Computed values

crystal & symmetry & case & functional & remark & result \\
\hline
tetragonal potassium hydrogen fluoride & - & V$_\text{K}$ center, at the chemical potential limit most favorable to the defect & r2SCAN with HSE06 band edges & further charges may be stable & formation energy at the VBM for charge state 0 0.73 eV; formation energy at the VBM for charge state -1 3.77 eV \\
intermetallic RuCu$_3$Al & No. 107 & - & SevenNet-l3i5 (machine-learned potential) & - & lowest ω$_{opt}$(Γ) (< 0 if imaginary) 118.8 cm^-1 \\
intermetallic Sr$_2$AgIn$_6$ & No. 164 & - & r2SCAN & - & stiffness coefficient c$_{11}$ 64.1 GPa; stiffness coefficient c$_{12}$ 31.9 GPa; stiffness coefficient c$_{13}$ 36.1 GPa; stiffness coefficient c$_{33}$ 63.7 GPa; stiffness coefficient c$_{44}$ 19.2 GPa; stiffness coefficient c$_{14}$ -0.7 GPa \\
hafnium zirconate (HfZrO$_4$) & No. 7 & (V$_\text{Hf}$–V$_\text{O}$) defect complex, ordered alloy structure & HSE06 & the host may rearrange around v_Hf–v_O(0) & total magnetic moment in charge state 0 0 Bohr magnetons \\